With r²SCAN+U, we obtain for Ni3GeO5 (P21/c) an energy of formation of -1.47 eV/atom.

Calculations on Ag₃Zn₄F₁₂ (Im-3, cubic) with r²SCAN yield a rms displacement along one axis at 298 K (Ag) of 0.122 Å, a rms displacement along one axis at 298 K (Zn) of 0.089 Å and a rms displacement along one axis at 298 K (F) of 0.126 Å.

Calculations on Ti₂W₃C₂N₃ (P-6m2, hexagonal) with r²SCAN yield a resistivity from phonons at 300 K (in the basal plane) of 62.72 μΩ cm, an electron-phonon coupling constant λ of 0.794 and an electrons' mean free path at 300 K of 2.409 nm.

Calculations on MnRh₆Pd (P4/mmm, tetragonal) with r²SCAN yield a largest spin moment within a sphere of 3.63 μB.

With r²SCAN with HSE06 band edges, we obtain for B₆P (R-3m, rhombohedral) a p type limit above valence band of -0.90 eV and a n type limit below conduction band of 0.04 eV.

Calculations on Nb₃S₂Te₄ (P3m1, trigonal) with rev-vdW-DF2 yield a lattice constant a of 3.519 Å, a lattice constant c of 20.50 Å, a density of 6.445 g/cm³ and a mean distance to the nearest neighbour of 2.701 Å.

Calculations on KMgAsI6 (P312) with r²SCAN+rVV10 shifted to the HSE06 gap yield an onset of direct absorption at 1 per μm of 3.16 eV, a calculated onset above band gap of 0.03 eV, an onset of direct absorption at 10 per μm of 3.26 eV, a direct absorption at 589 nm of 0.00 per μm and an efficiency of an ideal solar cell 0.5 μm thick by direct absorption of 3.0 %.

With r²SCAN, we obtain for Ta₄Nb₂MnFe₆H₃ (R32, rhombohedral) a shear modulus of 85 GPa and a Young's modulus of 218 GPa.

Calculations on Gd₂HfS₅ (Pnma, orthorhombic) with r²SCAN yield an electron density of states mass of 0.88 m_e, an effective density of conduction states at 300 K of 2.1e+19 per cm³, a distance to the next conduction band of its spin of 0.25 eV, a hole mass of 0.69 m_e, a hole density of states mass of 0.66 m_e and an effective density of valence states at 300 K of 1.3e+19 per cm³.

Calculations on CB electrons in BiAsSe₃ (P2₁/m, monoclinic) with r²SCAN + spin-orbit coupling (remark: The undoped crystal's own electrons and holes change the coefficient by 10 μV/K or more up to 10¹⁹ per cm³ at 600 K and up to 10²⁰ at 900 K, and the second set's often at heavier doping and lower temperature too. Those values hang on the gap, and on giving electrons and holes the same relaxation time. r2SCAN usually makes a gap too narrow. HSE06 gives these bands a gap of 0.67 eV) yield a Seebeck coefficient at 600 K (doping 1e+18 per cm³) of -227 μV/K, a Seebeck coefficient at 600 K (doping 1e+19 per cm³) of -340 μV/K, a Seebeck coefficient at 600 K (doping 1e+20 per cm³) of -186 μV/K and a Seebeck coefficient at 600 K (doping 1e+21 per cm³) of -88 μV/K.

With r²SCAN, we obtain for Ba2Ni5Zn12 (R-3m) a nearest neighbours (Ni–Ni) of 2.42 Å, a nearest neighbours (Ni–Zn) of 2.47 Å and a nearest neighbours (Ba–Zn) of 3.17 Å.

With r²SCAN, we obtain for a (0001)-oriented AuRhO₂ surface (R-3m, rhombohedral) (remark: may be polar) a surface energy of 1.07 J/m2.

With GGA-PBEsol, we obtain for HgMg₃Te₃Se (R3m, rhombohedral) a volume of 31.7 Å³/atom.

With r²SCAN, we obtain for Ta₅W₃ (Cmmm, orthorhombic) a width of hyperbolic range of 0.00 eV and a mean interband ε2 from 800 to 2500 nm of 18.

With r²SCAN, we obtain for Heusler TiCo₂Si a volume of 11.7 Å³/atom.

With HISS, we obtain for CaMgAgLa (Imm2, orthorhombic) a density of states within about 0.4 eV of the Fermi level of 0.668 states/eV per atom and an energy of mixing from CaMg2La and CaAg2La in the Fm-3m structure of 41.56 meV/atom.

Calculations on cubic perovskite RbPbCl3 (Pm-3m) with r²SCAN+rVV10 yield an energy above hull of 91 meV/atom, a cohesive energy of 3.30 eV/atom, a density of 3.75 g/cm³ and a formation energy with spin-orbit coupling of -1.667 eV/atom.

With HSE, we obtain for NaGaO2 (R-3m) (on the lattice of CuGaO2) a calculated smallest direct gap of 3.692 eV.

With r²SCAN+U+rVV10, we obtain for RbK₂Cu₂Cl₆ (C2/m, monoclinic) an energy of formation of -1.51 eV/atom.

Calculations on LaMgPtAl (Cmc2₁, orthorhombic) with r²SCAN yield a unscreened plasma energy of free electrons of 3.13 eV, a least unscreened plasma energy over polarisations of 2.88 eV, a lowest plasmon of 12.68 eV, a sunlight absorbed by an opaque piece of 43 %, a daylight through a 10 nm film of 22 % and a width of hyperbolic range of 0.00 eV.

With r²SCAN+U, we obtain for MgV₄O₁₀ (P-1, triclinic) a mean on site force constant (Mg) of 162 N/m, a mean on site force constant (V) of 569 N/m and a mean on site force constant (O) of 245 N/m.

With HISS, we obtain for WRu₄Al₃ (P4/mmm, tetragonal) a calculated band gap of 0.00 eV.

Calculations on Cr₂S₃Se (P3m1, trigonal) with rVV10 yield a lowest optical phonon at the zone centre (negative if imaginary) of 23.24 cm⁻¹.

Calculations on AcBiOS₂ (P4/nmm, tetragonal) with HSE yield a calculated band gap of 1.33 eV.